When the Hf3Te4(21-31) surface in P6_3/m, hexagonal is calculated with r2SCAN+rVV10, the work function is 3.8 eV.
We ran r2SCAN on W5Mo in C2/m and found that its states at the Fermi level per eV per atom of its element (W 5d) is 0.32 and its states at the Fermi level per eV per atom of its element (Mo 4d) is 0.38.